DFT results

Q: What does r²SCAN with spin–orbit coupling give for electrons in CsAgCl2 in Cmcm?
A: The peak thermoelectric power factor per relaxation time at 300 K is 2.6 ×10¹⁰ W/(m K² s), the peak thermoelectric power factor per relaxation time at 600 K is 7.1 ×10¹⁰ W/(m K² s) and the peak thermoelectric power factor per relaxation time at 900 K is 12 ×10¹⁰ W/(m K² s).